DFT results

When Zn3GaB6PO12 (space group R3m) is calculated with r2SCAN, the effective longitudinal optical phonon frequency is 85 meV.

When ZnBeTe2 (space group P-4m2) is calculated with r²SCAN+rVV10 and r²SCAN, the effective longitudinal optical phonon frequency is 34 meV.

We ran r²SCAN+rVV10 and r²SCAN on GaGeSe (space group R-3m) and found that its effective longitudinal optical phonon frequency is 28 meV.

We ran r2SCAN on BiSnSbO6 (space group P-31c) and found that its effective longitudinal optical phonon frequency is 54 meV.

We ran r²SCAN+rVV10 and r²SCAN on Ge2SiSe4 (space group P21/c) and found that its effective longitudinal optical phonon frequency is 19 meV.